Computed values

KPrP4O12 in P21
functional: r2SCAN
elastic constant (C46): -3.0 GPa